Simulation summary

Within r²SCAN, MnCu6Ga (#187) is found to have a closest Cu–Cu contact distance of 2.55 Å, a shortest Cu–Ga distance of 2.58 Å and a shortest Mn–Cu distance of 2.58 Å.
PtAsSe4 (C2/m) was studied in r²SCAN+rVV10, where its enthalpy of formation equals -0.23 eV/atom.